Computed values

When hexagonal Zn₅Ca in P6/mmm is calculated with GGA-PBEsol, the lowest optical phonon frequency at Γ (imaginary shown as negative) is 74.48 cm^-1.
We ran GGA-PBEsol on hexagonal platinum monogermanide (PtGe) in P6₃/mmc and found that its lowest optical phonon frequency at Γ (imaginary shown as negative) is 52.45 cm^-1.
We ran GGA-PBEsol on trigonal Zn₂BeS₃ in P3m1 (+3% biaxial strain in the (10-10) plane) and found that its lowest optical phonon frequency at Γ (imaginary shown as negative) is 69.09 cm^-1, its mean κ_lat (T = 300 K) is 15.45 W m-1 K-1, its lattice contribution to the thermal conductivity normal to the c axis at 300 K is 16.30 W m-1 K-1, its c-axis lattice thermal conductivity at 300 K is 13.75 W m-1 K-1 and its direction-averaged lattice contribution to the thermal conductivity at 300 K with every element isotopically pure is 16.25 W m-1 K-1.
When cubic CdTi₃C in Pm3̄m is calculated with DFT-LDA, the lowest optical phonon frequency at Γ (imaginary shown as negative) is 164.2 cm^-1.
When orthorhombic MgSrH₄ in Cmc2₁ (at 6 GPa) is calculated with GGA-PBE, the lowest optical phonon frequency at Γ (imaginary shown as negative) is 88.76 cm^-1 and the mean clamped-ion dielectric constant is 4.413.
We ran GGA-PBEsol on TiTaWC3 in I4mm and found that its lowest optical phonon frequency at Γ (imaginary shown as negative) is 123.3 cm^-1.
We ran GGA-PBEsol on delafossite copper aluminum oxide in R3̄m (-2% biaxial strain in the (0001) plane) and found that its lowest optical phonon frequency at Γ (imaginary shown as negative) is 149.8 cm^-1, its mean κ_lat (T = 300 K) is 78.87 W m-1 K-1, its lattice contribution to the thermal conductivity normal to the c axis at 300 K is 76.07 W m-1 K-1 and its direction-averaged lattice contribution to the thermal conductivity at 300 K with every element isotopically pure is 80.09 W m-1 K-1. As measured, unstrained CuAlO2 (delafossite, R-3m) has a thermal conductivity of 3.5 W/(m K) (298 K).
When Ga in Cmce (at 10 GPa) is calculated with GGA-PBE, the lowest optical phonon frequency at Γ (imaginary shown as negative) is 85.76 cm^-1.
When beta-SrCN2 in R-3m is calculated with GGA-PBEsol, the lowest optical phonon frequency at Γ (imaginary shown as negative) is 202.9 cm^-1.
We ran PBE+D3(BJ) on hexagonal InAg in P6̄m2 and found that its lowest optical phonon frequency at Γ (imaginary shown as negative) is 76.38 cm^-1.
When β-cristobalite silica in I4̄2d is calculated with GGA-PBEsol, the lowest optical phonon frequency at Γ (imaginary shown as negative) is 124.6 cm^-1.
When rhombohedral RhRu in R3̄m is calculated with GGA-PBEsol, the lowest optical phonon frequency at Γ (imaginary shown as negative) is 127.3 cm^-1.